{"compound": "cubic ordered InAs0.25P0.75", "space_group": "P-43m, no. 215", "system": "temperature: 300", "method": "HSE06 hybrid DFT", "lattice thermal cond. κ_latt ∥ c (T = 300 K, HSE06, Boltzmann eq.) [W/mK]": 48.48}
{"compound": "Mg6SiO8", "space_group": "Fm-3m", "system": "temperature: 300", "method": "HSE06 hybrid DFT", "lattice thermal cond. κ_latt ∥ c (T = 300 K, HSE06, Boltzmann eq.) [W/mK]": 16.09, "increase in lattice thermal conductivity on isotopic purification at 300 K (HSE06) [%]": 3.1}
{"compound": "rhombohedral Cd3InAlO6", "space_group": "R3m, no. 160", "system": "temperature: 300", "method": "HSE06 hybrid DFT", "lattice thermal cond. κ_latt ∥ c (T = 300 K, HSE06, Boltzmann eq.) [W/mK]": 3.34}
{"compound": "kyawthuite (BiSbO4)", "system": "temperature: 300", "method": "HSE06 hybrid DFT", "lattice thermal cond. κ_latt ∥ c (T = 300 K, HSE06, Boltzmann eq.) [W/mK]": 9.55}